SnSe (010) (Cmcm) on a ZnFe2O4 (100) substrate by r²SCAN+rVV10 with HSE06 band edges → barrier height for holes going from SnSe to ZnFe2O4 1.88 eV, barrier height for electrons going from ZnFe2O4 to SnSe -0.521 eV
SrO (100) on a Ba2ZrO4 (001) substrate by r²SCAN+rVV10 with HSE06 band edges → barrier height for holes going from SrO to Ba2ZrO4 0.08 eV, barrier height for electrons going from Ba2ZrO4 to SrO 0.25 eV